Computed values

compound  space group  system  functional  remark  Seebeck coefficient α for a doping density of 1e+18/cm³ at 600 K [μV K⁻¹]  Seebeck coefficient α for a doping density of 1e+19/cm³ at 600 K [μV K⁻¹]  Seebeck coefficient α for a doping density of 1e+20/cm³ at 600 K [μV K⁻¹]  Seebeck coefficient α for a doping density of 1e+21/cm³ at 600 K [μV K⁻¹]
BiAlTeO6  P312  electrons  r2SCAN+SOC  -  -574  -378  -199  -76
triclinic silver indium selenide AgIn3Se5  P1  holes  r2SCAN+SOC  The undoped crystal's own electrons and holes change the coefficient by 10 μV/K or more up to 10¹⁸ per cm³ at 900 K, and the second set's often at heavier doping and lower temperature too. Those values hang on the gap, and on giving electrons and holes the same relaxation time. r2SCAN usually makes a gap too narrow. HSE06 gives these bands a gap of 1.28 eV  624  428  247  106